{"formula": "tetragonal Cd₂Zn₃S₅", "sg": "I-4m2", "xc": "r2SCAN+rVV10", "volume of the unit cell (20 atoms) [Å³]": 429.4}
{"formula": "tetragonal magnesium acetylide", "sg": "P4₂/mnm", "xc": "DFT (LDA)", "volume of the unit cell [Å³]": 72.98, "number of formula units Z": 2}
{"formula": "MnP-type NiSi", "sg": "Pnma", "xc": "DFT-PBE", "volume of the unit cell (Z = 4) [Å³]": 97.77, "volume per atom [Å³]": 12.22}
{"formula": "K(UO2)2(C2O4)2(OH)·2H2O", "sg": "P21/m", "xc": "r2SCAN+U", "volume of the unit cell (Z = 2) [Å³]": 723.1, "volume per atom [Å³]": 13.39}
{"formula": "orthorhombic Ta₄TiNb₄", "sg": "Fmmm", "xc": "DFT (r2SCAN)", "volume of the unit cell [Å³]": 645.2, "number of atoms in the cell": 36, "volume per atom [Å³]": 17.92}
{"formula": "rhombohedral Ru₂Pt", "sg": "R32", "xc": "MACE-MPA-0 (machine-learned potential)", "volume of the unit cell (hexagonal axes) [Å³]": 256.8, "number of atoms in the cell": 18}
{"formula": "tetragonal Zr₄Ru", "sg": "I4/m", "xc": "DFT (r2SCAN)", "volume of the unit cell (Z = 2) [Å³]": 207.3}
{"formula": "trigonal magnesium tin nitride", "sg": "P3m1", "xc": "DFT-PBEsol", "volume of the unit cell [Å³]": 56.17, "number of formula units Z": 1}